formula & space group & theory & energy of formation [eV per atom] \\
\hline
La8CoRh2Ir & P2/m & r2SCAN meta-GGA & -0.5 \\
NaCa3Nb4O12 & Pmmn & r2SCAN meta-GGA & -3.0 \\